First-principles data

According to r²SCAN, Nb6RuAl intermetallic in #200 has a color coordinate L* of 85, a color coordinate a* of 1, a b* value of 4 and a colour coordinate C* (CIELAB) of 5. At the r2SCAN+rVV10 level, Pd3AuTe8 in C2/m shows a color coordinate L* of 92, a color coordinate a* of -1, a b* value of 4 and a colour coordinate C* (CIELAB) of 4. At the r2SCAN+rVV10 level, SrBi3 intermetallic in #221 shows a color coordinate L* of 89, a color coordinate a* of 2, a b* value of 2 and a colour coordinate C* (CIELAB) of 2. According to r2SCAN+rVV10, Sr2PdPtBi4 intermetallic in #38 has a color coordinate L* of 74, a color coordinate a* of 2, a b* value of 7 and a colour coordinate C* (CIELAB) of 7. According to r²SCAN, ordered CuTe0.5S0.5 in #115 has a color coordinate L* of 86, a color coordinate a* of -4, a b* value of 69 and a colour coordinate C* (CIELAB) of 69. According to r²SCAN, Y2Pt4Ga3Sn intermetallic in #115 has a color coordinate L* of 77, a color coordinate a* of 0.00, a b* value of 8 and a colour coordinate C* (CIELAB) of 8. According to r²SCAN, Ba2Mg6ZnGa intermetallic in #166 has a color coordinate L* of 85, a color coordinate a* of -1, a b* value of 2 and a colour coordinate C* (CIELAB) of 2. According to r²SCAN, La2YRh4Sn3 intermetallic in #115 has a color coordinate L* of 76, a color coordinate a* of -1, a b* value of -1 and a colour coordinate C* (CIELAB) of 2. According to r2SCAN+rVV10, ordered La3SbSe1.5S0.5 in #12 has a color coordinate L* of 57, a color coordinate a* of -7, a b* value of -2 and a colour coordinate C* (CIELAB) of 7. At the r²SCAN level, CaTa2Al4 intermetallic in #139 shows a color coordinate L* of 76, a color coordinate a* of -2, a b* value of 4 and a colour coordinate C* (CIELAB) of 5. According to r²SCAN, Y2CoB10 (yttrium cobalt boride) in #55 has a color coordinate L* of 68, a color coordinate a* of 1 and a colour coordinate C* (CIELAB) of 1. According to r²SCAN, Sr2PdAuAl4 intermetallic in #38 has a color coordinate L* of 73, a color coordinate a* of 6, a b* value of 0.00 and a colour coordinate C* (CIELAB) of 6. At the r²SCAN level, NiAuIn2 intermetallic in #44 shows a color coordinate L* of 80, a color coordinate a* of -2, a b* value of 3 and a colour coordinate C* (CIELAB) of 3. At the r²SCAN level, Mg3RhAg2 in P4/mmm shows a color coordinate L* of 87, a color coordinate a* of 1, a b* value of 9 and a colour coordinate C* (CIELAB) of 9. At the r²SCAN level, Pd3Ga2S2 (palladium gallium sulfide) in #166 shows a color coordinate L* of 71, a color coordinate a* of 2, a b* value of 4 and a colour coordinate C* (CIELAB) of 5. At the r²SCAN level, La2Pt4ZnAs3 in P-4m2 shows a color coordinate L* of 73, a color coordinate a* of 2, a b* value of 1 and a colour coordinate C* (CIELAB) of 2. According to r²SCAN, Zn2In intermetallic in #227 has a color coordinate L* of 98, a color coordinate a* of 0.00, a b* value of 0.00 and a colour coordinate C* (CIELAB) of 1. At the r²SCAN level, Ti4Co4Ge7 (titanium cobalt germanide) in #139 shows a color coordinate L* of 74, a color coordinate a* of -1, a b* value of 2 and a colour coordinate C* (CIELAB) of 2. According to r²SCAN, ZrNb2B6 (zirconium niobium boride) in #191 has a color coordinate L* of 80, a color coordinate a* of 3, a b* value of 15 and a colour coordinate C* (CIELAB) of 16. According to r²SCAN, NiCu5In2 intermetallic in #123 has a color coordinate L* of 82, a color coordinate a* of 7, a b* value of 6 and a colour coordinate C* (CIELAB) of 9. According to r²SCAN, CaMg2Pt intermetallic in #62 has a color coordinate L* of 84, a color coordinate a* of 0.00, a b* value of 6 and a colour coordinate C* (CIELAB) of 6. According to r²SCAN, Y3NiSn5 in P-62m has a color coordinate L* of 79, a color coordinate a* of -1, a b* value of 2 and a colour coordinate C* (CIELAB) of 2. According to r²SCAN, V4CH3 in R-3m has a color coordinate L* of 79, a color coordinate a* of 2, a b* value of 1 and a colour coordinate C* (CIELAB) of 2. At the r²SCAN level, TaPtGe in Pnma shows a color coordinate L* of 74, a color coordinate a* of 0.00, a b* value of 0.00 and a colour coordinate C* (CIELAB) of 0.00. At the r²SCAN level, MgAg2Zn2 intermetallic in #12 shows a color coordinate L* of 88, a color coordinate a* of -1, a b* value of -2 and a colour coordinate C* (CIELAB) of 2. According to r²SCAN, Zr4Nb3 intermetallic in #11 has a color coordinate L* of 78, a color coordinate a* of 4, a b* value of 2 and a colour coordinate C* (CIELAB) of 5. According to r²SCAN, CaYB12 (calcium yttrium boride) in #225 has a color coordinate L* of 52, a color coordinate a* of -7, a b* value of -13 and a colour coordinate C* (CIELAB) of 15. At the r²SCAN level, U6Ni intermetallic in #140 shows a color coordinate L* of 86, a color coordinate a* of 1, a b* value of 3 and a colour coordinate C* (CIELAB) of 3. At the r²SCAN level, KNb4O5F in P4/mmm shows a color coordinate L* of 72, a color coordinate a* of -11, a b* value of 20 and a colour coordinate C* (CIELAB) of 23. At the r²SCAN level, W2Rh3Ir3 intermetallic in #6 shows a color coordinate L* of 82, a color coordinate a* of -1, a b* value of -2 and a colour coordinate C* (CIELAB) of 2. At the r²SCAN level, MgTa2Ir2 intermetallic in #127 shows a color coordinate L* of 77, a color coordinate a* of 1, a b* value of 0.00 and a colour coordinate C* (CIELAB) of 1. At the r²SCAN level, MgAu2Sb (magnesium gold antimonide) in #123 shows a color coordinate L* of 82, a color coordinate a* of -2, a b* value of -5 and a colour coordinate C* (CIELAB) of 5.